Computed values

formula	space group	case	method	result
AsNaO4Rb2	P21/m	-	r²SCAN	magnitude of e²qQ/h at the As site 9.97 MHz; highest As NQR frequency 5.29 MHz
Al4AsP3	P-4m2	(001) in-plane biaxial strain of +2%, no out-of-plane cell relaxation	DD-RSH-CAM	computed direct band gap 2.243 eV